Mg4TaNbN6 (Cm) by DFT (r2SCAN) -> hole eff. mass (directional harmonic avg.) 1.916 m_e, largest normal-mode wavenumber at the simulation cell's Brillouin-zone center 851.7 cm^-1
Nb3Mo (Fm-3m) by DFT (r2SCAN) -> per-atom electron population of the occupied Nb(4d) states 4.2, niobium 4d band centre (filled states only, Fermi level at zero) -1.79 eV, per-atom electron population of the occupied Mo(4d) states 5.2, molybdenum 4d band centre (filled states only, Fermi level at zero) -1.88 eV
ScNiAs (F-43m, cubic), under biaxial strain of -1.5% in the (001) plane, other dimensions fixed by hybrid DFT (HSE06) -> calculated lowest direct bandgap 1.681 eV
WMo3 (P4/mmm) by DFT (r2SCAN) -> mean ε2 over 800–2500 nm (interband only, no Drude term) 24